With r²SCAN, we obtain for monoclinic ordered TlBr0.8I0.2 (C2/m) a unit cell volume of 768.9 Å³, a number of atoms in the cell of 20 and a volume per atom of 38.44 Å³. With r²SCAN, we obtain for Rb2TaPd3S6 (Fmmm) a volume of the conventional unit cell of 2326 Å³, a number of formula units Z of 8 and a volume per atom of 24.23 Å³.